Calculated properties

Hf3ZrO8 (space group P-1), interstitial F by r2SCAN, against HSE06's band edges => donor CTL below the CB minimum 3.85 eV, acceptor level position above E_v 1.66 eV, deepest defect level measured from the nearest band edge 1.66 eV
cubic SrTiO3 (space group Pm-3m), Fe on Ti's site by r2SCAN, against HSE06's band edges => donor CTL below the CB minimum 1.89 eV
tetragonal ordered Mg0.5Cd0.5SiP2 (space group I-4, #82), Sb dopant on a Si site by r2SCAN, against HSE06's band edges => donor CTL below the CB minimum 0.24 eV, deepest defect level measured from the nearest band edge 0.24 eV, classical energy barrier to non-radiative capture at the defect 2.11 eV